Simulation summary

atokite (Pd3Sn), biaxially strained by +2% in the (110) plane by GGA-PBEsol => lowest optical phonon at the zone centre (negative if imaginary) 101.7 cm⁻¹
tetragonal gallium arsenide (space group P4_2/mnm, #136) by GGA-PBEsol => lowest optical phonon at the zone centre (negative if imaginary) 15.12 cm⁻¹
orthorhombic strontium orthostannate (space group Cmce, #64), P = 2.5 GPa by r²SCAN => lowest optical phonon at the zone centre (negative if imaginary) 31.83 cm⁻¹
In3SbTe2 (space group Immm), at 2 GPa by GGA-PBEsol => lowest optical phonon at the zone centre (negative if imaginary) 42.37 cm⁻¹
rhombohedral GeSY2 (space group R-3m, #166) by HSE => lowest optical phonon at the zone centre (negative if imaginary) 130.2 cm⁻¹
Cu2WBr6 (space group R-3) by rVV10 => lowest optical phonon at the zone centre (negative if imaginary) 44.25 cm⁻¹
monoclinic O4Rb4Ru (space group C2/m, #12) by HSE => lowest optical phonon at the zone centre (negative if imaginary) 71.37 cm⁻¹
Rb2MgZnSTe2 (space group Cm), on the lattice of K2MgZnSTe2 by r²SCAN => lowest optical phonon at the zone centre (negative if imaginary) 58.80 cm⁻¹, mean electronic relative permittivity 4.657, long-wavelength refractive index (mean over directions) 2.158
hexagonal Au2Nb (space group P6/mmm, #191) by HSE => lowest optical phonon at the zone centre (negative if imaginary) 55.60 cm⁻¹
rhombohedral titanium diselenide (space group R3m, #160) by vdW-DF2 => lowest optical phonon at the zone centre (negative if imaginary) 58.22 cm⁻¹
TiNbSi (space group P4/nmm) by PET-OMat-S (machine-learned potential) => lowest optical phonon at the zone centre (negative if imaginary) 137.6 cm⁻¹
rhombohedral Ag2CaGa (space group R-3m, #166) by PET-OMAD-S (machine-learned potential) => lowest optical phonon at the zone centre (negative if imaginary) 35.46 cm⁻¹